Within a learned potential, harmonic, at constant volume, without any electrons' part, on a structure that the potential relaxed and DFT didn't, Al2Hf (P6_3/mmc) is found to have a harmonic heat capacity at 298 K by a learned potential of 66.9 J/(mol K). Within a learned potential, harmonic, at constant volume, without any electrons' part, on a structure that the potential relaxed and DFT didn't, Zr2N (P4_2/mnm) is found to have a harmonic heat capacity at 298 K by a learned potential of 62.1 J/(mol K). In2Mg2BaN4 (P4/m) was studied in PET-MAD, harmonic, at constant volume, on a structure that the potential relaxed and DFT didn't, where its harmonic heat capacity at 298 K by a learned potential equals 181.8 J/(mol K). NiAl2Se (R-3m) was studied in a learned potential, harmonic, at constant volume, without any electrons' part, on a structure that the potential relaxed and DFT didn't, where its harmonic heat capacity at 298 K by a learned potential equals 90.0 J/(mol K). SnPd3O5 (P2/m) was studied in PET-MAD, harmonic, at constant volume, on a structure that the potential relaxed and DFT didn't, where its harmonic heat capacity at 298 K by a learned potential equals 171.0 J/(mol K). Within a learned potential, harmonic, at constant volume, without any electrons' part, on a structure that the potential relaxed and DFT didn't, Be12Sb4O21 (P1) is found to have a harmonic heat capacity at 298 K by a learned potential of 536 J/(mol K). Within a learned potential, harmonic, at constant volume, on a structure that the potential relaxed and DFT didn't, MgKAsO4 (P6_3) is found to have a harmonic heat capacity at 298 K by a learned potential of 128.8 J/(mol K). InNiO3 (P2_1/c) was studied in PET-OMat, harmonic, at constant volume, on a structure that the potential relaxed and DFT didn't, where its harmonic heat capacity at 298 K by a learned potential equals 102.0 J/(mol K). K2TeS3 (potassium thiotellurite) (P2_1/c) was studied in a learned potential, harmonic, at constant volume, without any electrons' part, on a structure that the potential relaxed and DFT didn't, where its harmonic heat capacity at 298 K by a learned potential equals 139.8 J/(mol K). WPtCl6 (C2/m) was studied in PET-MAD, harmonic, at constant volume, on a structure that the potential relaxed and DFT didn't, where its harmonic heat capacity at 298 K by a learned potential equals 182.4 J/(mol K). Within a learned potential, harmonic, at constant volume, without any electrons' part, on a structure that the potential relaxed and DFT didn't, In4PdSr (Cmcm) is found to have a harmonic heat capacity at 298 K by a learned potential of 145.8 J/(mol K). BaZn4O5 (Pmn21) was studied in PET-MAD, harmonic, at constant volume, on a structure that the potential relaxed and DFT didn't, where its harmonic heat capacity at 298 K by a learned potential equals 206 J/(mol K).